First-principles data

crystal  space group  case  method  remark  result
Cu$_2$C$_3$N$_3$H$_3$I$_2$  #36  -  r²SCAN  -  single-crystal elastic constant C44 11.6 GPa; single-crystal elastic constant C55 7.9 GPa; single-crystal elastic constant C66 9.1 GPa
Ru$_4$BaSb$_{12}$  #204  -  r²SCAN  -  largest phonon frequency in the Brillouin zone 218 1/cm; ⟨ω$_{ph}$⟩ 138 1/cm; θ$_D$ (from mean phonon frequency) 264 K; widest phononic band gap 0 1/cm; ZPE 25.6 meV/atom; specific heat capacity at constant volume c$_V$ (T = 298 K) 0.203 J/g·K
HgAg$_2$SiTe$_2$Se$_2$  #42  -  HSE  -  calculated minimum direct band gap 0.78 eV; calculated E$_g$ (with SOC) 0.62 eV; calculated direct gap E$_g$,dir with spin-orbit coupling included 0.67 eV
LiNa$_2$S$_3$  #8  -  GGA-PBEsol  -  lowest optical-branch frequency at the BZ center (negative for an imaginary mode) 63.19 1/cm; mean electronic dielectric constant ε$_∞$ 4.456; static refractive index n(0) averaged over directions 2.111
amorphous tantalum bismuth titanium oxide (Ta$_{0.74}$Bi$_{0.14}$Ti$_{0.12}$O$_{2.3}$)  -  -  r2SCAN+rVV10  a learned potential made the glass  mass density ρ$_m$ 7.47 g/cm^3
Y$_2$SrS$_4$  #62  600 K  r²SCAN  -  cubic anharmonic force as a percentage of the harmonic force at classical thermal displacements 25; four-phonon share of heat-carrying phonon scattering in per cent 18; percent of lattice heat conduction due to interband phonon tunneling 23
ZnAu$_2$Ti  #225  -  HSE  -  electronic density of states near the Fermi level (within about 0.2 eV) 0.404 states/eV per atom; average Fermi velocity 6.446 10⁵ m/s
FeTi$_2$  #63  -  r²SCAN  -  single-crystal elastic constant C11 179 GPa; single-crystal elastic constant C12 63.0 GPa; single-crystal elastic constant C13 48.2 GPa; single-crystal elastic constant C22 224 GPa; single-crystal elastic constant C23 87.0 GPa; single-crystal elastic constant C33 231 GPa
InY$_5$  #65  -  r²SCAN  -  K$_0$ 45 GPa
RbDySe$_2$O$_8$  #147  -  r²SCAN  -  valence-band separation E$_{v1}$ − E$_{v2}$ 0.00 eV
ordered Sr$_{0.5}$Ca$_{0.5}$N  #12  -  r²SCAN  -  shear modulus μ 33.5 GPa; Young's modulus E 83.5 GPa; Poisson ratio (ν) 0.25; crystallographic density D$_x$ 3.25 g/cm^3; bulk modulus under hydrostatic loading 53.3 GPa; A^U 0.39
UMo5O16  P2  -  r2SCAN+U  -  average U Bader charge 2.94 e; average Mo Bader charge 2.76 e; average O Bader charge -1.05 e
BiSr$_2$Ba$_2$SbO  #107  -  r2SCAN+rVV10  -  Bi quadrupolar coupling magnitude 6.89 MHz; highest NQR transition frequency for Bi 1.15 MHz; principal component of the electric field gradient at the antimony site -0.61 ×10²¹ V/m²; quadrupole asymmetry parameter for antimony 0.00; Sb quadrupolar coupling magnitude 7.97 MHz; highest NQR transition frequency for Sb 2.39 MHz
Ni$_9$Ti$_2$Zr  #166  conduction electrons  HSE06 with spin–orbit coupling  -  peak relaxation-time-normalized power factor at room temperature 0.32 ×10¹⁰ W/(m K² s); peak relaxation-time-normalized power factor at 600 K 0.093 ×10¹⁰ W/(m K² s)
La2HfO5  Cmcm  -  GGA-PBEsol  without LO-TO splitting  highest optical phonon frequency at Γ 660 1/cm
Au$_5$Si$_3$  #12  -  r²SCAN  -  net magnetic moment μ 0.0 Bohr magnetons per atom
RuRh3Au4  C222  -  PBEsol+SOC  -  calculated electronic band gap 0.0 eV
MnBaLiO$_3$  #63  -  r2SCAN+U  -  density of states effective mass for electrons 4.6 m_0; effective density of states in the conduction band at room temperature 2.5e+20 per cm³; gap to the next-higher conduction band in the same spin channel 2.01 eV; effective hole mass 6.3 m_0; m*$_{DOS}$,h 9.8 m_0; effective density of states in the valence band at room temperature 7.7e+20 per cm³
BeSe  #164  -  r2SCAN+D3(BJ)  -  lowest optical-branch frequency at the BZ center (negative for an imaginary mode) 95.99 1/cm; κ$_{ph}$ ∥ c at room temperature 2.414 W/(m·K)
Rb2TlInO4  I-4  -  r²SCAN  -  formation energy from the elements -1.4 eV atom⁻¹
LaSbO4  P21/c  F on O's site, site 4e at 0.09 0.12 0.33, in the growth that favours it most  r2SCAN with HSE06 band edges  -  defect formation energy at mid-gap 0.20 eV
PaY$_2$KO$_6$  #164  -  HSE  -  calculated minimum direct band gap 4.57 eV
Ag4Al3  P-1  -  r²SCAN  -  reflectance at a wavelength of 450 nm 69 %; reflectance at a wavelength of 550 nm 73 %; reflectance at a wavelength of 633 nm 74 %; reflectance at a wavelength of 650 nm 74 %
orthorhombic PtO$_2$(110) on a cubic CuCl(110) substrate  -  -  r2SCAN+rVV10 with HSE06 band edges  -  ΔE$_v$ (PtO$_2$ relative to CuCl) -0.31 eV; ΔE$_c$ (PtO$_2$ relative to CuCl) -0.56 eV